{"compound": "LiAcBiH", "space_group": "P3m1", "method": "r2SCAN", "volume of the unit cell [Å³]": 88.48, "number of atoms in the cell": 4}
{"compound": "monoclinic Li2HfMoO6", "space_group": "C2, no. 5", "method": "PBE", "volume of the conventional unit cell (Z = 2) [Å³]": 251.8}
{"compound": "hexagonal YAsO4", "space_group": "P6222, no. 180", "method": "r2SCAN", "cell volume V [Å³]": 413.2, "number of atoms in the cell": 18}
{"compound": "MgCdZnS3", "space_group": "Imm2", "method": "PET-OMat-S+D3(BJ) (machine-learned potential)", "cell volume V (12 atoms) [Å³]": 266.3, "volume per atom [Å³]": 22.19}